r2SCAN+rVV10 predicts that amorphous Al0.53Y0.47OxNy (N/(N+O) = 0.39) (remark: a learned potential made the glass) has a vibrational contribution to the entropy at room temperature of 2.07 k_B per atom and a zero-point energy of 76.4 meV atom⁻¹.
r2SCAN+rVV10 predicts that amorphous Ta2O5-Ga2O3-Nb2O5 (35 mol% Ga2O3 and 13 mol% Nb2O5, balance Ta2O5) (remark: a learned potential made the glass) has a vibrational contribution to the entropy at room temperature of 2.43 k_B per atom and a zero-point energy of 71.8 meV atom⁻¹.
r2SCAN+rVV10 predicts that amorphous Ge14Se40Te46 (remark: a learned potential made the glass) has a vibrational contribution to the entropy at room temperature of 5.53 k_B per atom and a zero-point energy of 22.1 meV atom⁻¹.
r2SCAN+rVV10 gives amorphous In2O3-SnO2-MgO (36.4 mol% MgO and 21.2 mol% In2O3, balance SnO2) (remark: a learned potential made the glass) a vibrational contribution to the entropy at room temperature of 2.38 k_B per atom and a zero-point energy of 66.3 meV atom⁻¹.
r2SCAN+rVV10 gives amorphous Ge24Se50Te26 (remark: a learned potential made the glass) a vibrational contribution to the entropy at room temperature of 5.17 k_B per atom and a zero-point energy of 25.5 meV atom⁻¹.
r2SCAN+rVV10 gives amorphous Sn0.52In0.38Zn0.1O1.71 (remark: a learned potential made the glass) a vibrational contribution to the entropy at room temperature of 2.54 k_B per atom and a zero-point energy of 64.7 meV atom⁻¹.
r2SCAN+rVV10 gives amorphous Ga22Sn24Te54 (remark: a learned potential made the glass) a vibrational contribution to the entropy at room temperature of 5.72 k_B per atom and a zero-point energy of 19.2 meV atom⁻¹.
r2SCAN+rVV10 predicts that amorphous Hf83Al17 oxide (remark: a learned potential made the glass) has a vibrational contribution to the entropy at room temperature of 2.30 k_B per atom and a zero-point energy of 71.2 meV atom⁻¹.
r2SCAN+rVV10 gives amorphous S19Sb39Se28Te14 (remark: a learned potential made the glass) a vibrational contribution to the entropy at room temperature of 5.29 k_B per atom and a zero-point energy of 23.6 meV atom⁻¹.
r2SCAN+rVV10 predicts that amorphous Si74Te26 oxide (remark: a learned potential made the glass) has a vibrational contribution to the entropy at room temperature of 2.01 k_B per atom and a zero-point energy of 93.5 meV atom⁻¹.
r2SCAN+rVV10 gives amorphous SiO2-Al2O3-GeO2 (23.3 mol% GeO2 and 16.3 mol% Al2O3, balance SiO2) (remark: a learned potential made the glass) a vibrational contribution to the entropy at room temperature of 1.83 k_B per atom and a zero-point energy of 95.8 meV atom⁻¹.
r2SCAN+rVV10 predicts that amorphous Hf0.68Zr0.17Al0.1Si0.05OxNy (N/(N+O) = 0.2) (remark: a learned potential made the glass) has a vibrational contribution to the entropy at room temperature of 2.31 k_B per atom and a zero-point energy of 71.8 meV atom⁻¹.
r2SCAN meta-GGA gives amorphous Co67Fe21Hf12 (remark: a learned potential made the glass; some cells are partly ordered) a vibrational contribution to the entropy at room temperature of 3.80 k_B per atom and a zero-point energy of 34.0 meV atom⁻¹.
r2SCAN+rVV10 gives amorphous As42Ge23Te35 (remark: a learned potential made the glass) a vibrational contribution to the entropy at room temperature of 5.09 k_B per atom and a zero-point energy of 24.6 meV atom⁻¹.
r2SCAN meta-GGA gives amorphous B16Fe68Si16 (remark: a learned potential made the glass) a vibrational contribution to the entropy at room temperature of 2.90 k_B per atom and a zero-point energy of 50.3 meV atom⁻¹.
r2SCAN+rVV10 predicts that amorphous Zr50Ti39Nb11 oxide (remark: a learned potential made the glass) has a vibrational contribution to the entropy at room temperature of 2.16 k_B per atom and a zero-point energy of 71.8 meV atom⁻¹.
r2SCAN+rVV10 gives amorphous Ti83Al17 oxide (remark: a learned potential made the glass) a vibrational contribution to the entropy at room temperature of 1.95 k_B per atom and a zero-point energy of 77.6 meV atom⁻¹.
r2SCAN meta-GGA gives amorphous B32Fe59Hf9 (remark: a learned potential made the glass) a vibrational contribution to the entropy at room temperature of 2.80 k_B per atom and a zero-point energy of 55.9 meV atom⁻¹.
r2SCAN+rVV10 predicts that amorphous Hf0.73Ti0.27O2 (remark: a learned potential made the glass) has a vibrational contribution to the entropy at room temperature of 2.32 k_B per atom and a zero-point energy of 70.0 meV atom⁻¹.
r2SCAN meta-GGA gives amorphous B30Co31Fe39 (remark: a learned potential made the glass) a vibrational contribution to the entropy at room temperature of 2.71 k_B per atom and a zero-point energy of 55.6 meV atom⁻¹.
r2SCAN+rVV10 predicts that amorphous Ag5Ge17In12Te66 (remark: a learned potential made the glass) has a vibrational contribution to the entropy at room temperature of 5.87 k_B per atom and a zero-point energy of 18.4 meV atom⁻¹.
r2SCAN+rVV10 predicts that amorphous SiO2-B2O3-Al2O3 (13.1 mol% B2O3 and 11.9 mol% Al2O3, balance SiO2) (remark: a learned potential made the glass; the cells have voids) has a vibrational contribution to the entropy at room temperature of 1.67 k_B per atom and a zero-point energy of 107 meV atom⁻¹.
r2SCAN+rVV10 predicts that amorphous C0.33H0.27Si0.27N0.13 (ρ = 2.168 g/cm³) (remark: a learned potential made the glass) has a vibrational contribution to the entropy at room temperature of 1.082 k_B per atom and a zero-point energy of 161 meV atom⁻¹.
r2SCAN+rVV10 predicts that amorphous Ge26S74 (remark: a learned potential made the glass) has a vibrational contribution to the entropy at room temperature of 3.70 k_B per atom and a zero-point energy of 43.5 meV atom⁻¹.
r2SCAN meta-GGA predicts that amorphous Ni55Ir18P18Ta9 (remark: a learned potential made the glass) has a vibrational contribution to the entropy at room temperature of 3.79 k_B per atom and a zero-point energy of 36.5 meV atom⁻¹.
r2SCAN+rVV10 gives amorphous Al2O3-B2O3-Na2O-SiO2 (23.9 mol% B2O3, 16.5 mol% SiO2 and 11 mol% Na2O, balance Al2O3) (remark: a learned potential made the glass) a vibrational contribution to the entropy at room temperature of 1.76 k_B per atom and a zero-point energy of 99.9 meV atom⁻¹.
r2SCAN meta-GGA predicts that amorphous Co65P19Ta16 (remark: a learned potential made the glass) has a vibrational contribution to the entropy at room temperature of 3.48 k_B per atom and a zero-point energy of 39.7 meV atom⁻¹.
r2SCAN meta-GGA gives amorphous Ni62Si13Zr25 (remark: a learned potential made the glass) a vibrational contribution to the entropy at room temperature of 3.74 k_B per atom and a zero-point energy of 35.6 meV atom⁻¹.
r2SCAN+rVV10 predicts that amorphous Si0.78Mg0.22O1.78 (remark: a learned potential made the glass) has a vibrational contribution to the entropy at room temperature of 1.76 k_B per atom and a zero-point energy of 99.3 meV atom⁻¹.
r2SCAN+rVV10 gives amorphous Ta0.87La0.07Hf0.06O2.4 (remark: a learned potential made the glass) a vibrational contribution to the entropy at room temperature of 2.49 k_B per atom and a zero-point energy of 70.6 meV atom⁻¹.
r2SCAN+rVV10 predicts that amorphous SnO2-In2O3-Al2O3-Ga2O3 (20 mol% In2O3, 17.9 mol% Al2O3 and 5 mol% Ga2O3, balance SnO2) (remark: a learned potential made the glass) has a vibrational contribution to the entropy at room temperature of 2.24 k_B per atom and a zero-point energy of 72.0 meV atom⁻¹.
r2SCAN+rVV10 gives amorphous SiO2-Bi2O3-HfO2 (24.2 mol% Bi2O3 and 13.7 mol% HfO2, balance SiO2) (remark: a learned potential made the glass) a vibrational contribution to the entropy at room temperature of 2.45 k_B per atom and a zero-point energy of 80.1 meV atom⁻¹.